Computed values

Calculations on Ca6ZrSe8 (Fm-3m) with r²SCAN yield a magnetic moment of 0.00 μB per formula unit.

Calculations on Na5Pb3Sb (P63/mcm) with r²SCAN yield a magnetic moment of 0.00 μB per formula unit.

With r²SCAN+rVV10, we obtain for Br6 Mg2 Mn1 (R3̄) (remark: another spin order may be lower) a magnetic moment of 5.00 μB per formula unit.

With PW91, we obtain for Co1 Fe1 (Cmme) (remark: another spin order may be lower) a magnetic moment of 4.17 μB per formula unit.

Calculations on Ga1 Hf1 O3 (P3̄1m) with r²SCAN yield a magnetic moment of 0.00 μB per formula unit.

With HISS, we obtain for YFe2BSi (I4mm) (remark: doubtful: the run may have ended in a false, metastable or unconverged electronic or spin state; other calculations of this phase find no net moment) a magnetic moment of 5.34 μB per formula unit.

With GGA-PBE, we obtain for Ca3Co2Ge3 (Cmcm) a magnetic moment of 0.00 μB per formula unit.

Calculations on Cu1 O6 P2 (C2/c) with r²SCAN yield a magnetic moment of 0.00 μB per formula unit.